With optB86b-vdW, we obtain for Pd2SeTe [#160] a density of 8.29 g/cm³, an energy above competing phases of 83 meV/atom and a states at Fermi level of 0.56 per eV per atom. Calculations on brownmillerite Co2O5Sr2 [#46] with r²SCAN+U yield a density of 5.24 g/cm³ and an energy above competing phases of 8 meV/atom. Calculations on Li5NO [#156] with r²SCAN yield a density of 1.79 g/cm³, an energy above competing phases of 91 meV/atom and a cohesive energy of 3.23 eV/atom. Calculations on cubic perovskite AgF3Ni with r²SCAN yield a density of 6.08 g/cm³, an energy above competing phases of 23 meV/atom and a cohesive energy of 3.84 eV/atom.